R-3m Ba3P2O8(0001) with a P4/nmm thorium oxysulfide (001) overlayer by r²SCAN+rVV10 with HSE06 band edges -> ΔE_v (ThOS relative to Ba3P2O8) -1.07 eV, ΔE_c (ThOS relative to Ba3P2O8) -6.28 eV
P42/mnm molybdenum dioxide (100) on top of R-3c tellurium trioxide (01-12) by r²SCAN+rVV10 (remark: this method failed a lab check: work of separation) -> W_sep 2.44 J m⁻²
2H-MoS2 in P63/mmc, P on S's site next to Re on Mo's site by HSE06 (remark: the donor level of Re_Mo is probably too deep) -> binding energy E_b (> 0 is attractive) for Fermi level at the valence band maximum 0.71 eV, binding energy E_b (> 0 is attractive) for Fermi level in the middle of the gap 0.71 eV, binding energy E_b (> 0 is attractive) for neutral pair from neutral constituents 1.72 eV
Sc4HfTaCo6 in I4/mmm, tetragonal by AM05 -> calculated E_g 0.00 eV